Q: What does PBE give for hcp Cd (-1.5% biaxial strain in the (10-10) plane)?
A: The average Fermi velocity is 12.38 10⁵ m/s, the polarization-averaged intraband plasma energy is 8.182 eV, the ρ0λ averaged over transport directions is 11.04 10⁻¹⁶ Ω m² and the mean in-plane stress (negative in compression) is -1.765 GPa.

Task: estimate the PBEsol result for Ru3Mo (P4/mmm) (on the lattice of W3Mo) (remark: doubtful).
Answer: average Fermi velocity 2.616 10⁵ m/s